Calculated properties

[r2SCAN] rubidium calcium niobate (P4/mmm, tetragonal) (remark: has imaginary modes): frequency of the most unstable phonon mode = -227 cm⁻¹, phonon cut-off frequency ν_max = 978 cm⁻¹
[r2SCAN] Ba₇Ca₂Mn₅O₂₀ (R3̄m, rhombohedral): net magnetic moment μ = 0.00 Bohr magnetons per atom